DFT results

formula, space group, theory, result
Ga3Se2S, "Cm, no. 8", PET-OMAD-S+D3(BJ) (machine-learned potential), unit-cell volume (Z = 4) 527.6 Å³; volume per atom 21.98 Å³
BaYZn2Ga2, "P-3m1, no. 164", SevenNet-l3i5 (machine-learned potential), cell volume (Z = 1) 148.1 Å³
rocksalt HfN, -, PBEsol, volume of the unit cell (Z = 4) 90.53 Å³
Mg2ZrO4, "Pbam, no. 55", r2SCAN, conventional cell volume (Z = 2) 159.9 Å³